Simulation summary

Compound	Space group	Theory	Re(ε) at 633 nm	Imaginary part of the dielectric function at 633 nm
Sc3Ni6Ga2	Im-3m, no. 229	r²SCAN	-15	29